Simulation summary

PdO2 (Pnma)
functional: r2SCAN+rVV10
net spin moment: 0.0 μ_B/atom